1. Li2TlIn (space group Fm-3m): PBEsol with the coupling to phonons, with spin-orbit coupling Sommerfeld coefficient with SOC 5.60 mJ/(mol K²)
2. TiReTc<sub>2</sub> (space group Fm-3m): PBEsol with the coupling to phonons, with spin-orbit coupling Sommerfeld coefficient with SOC 12.28 mJ/(mol K²)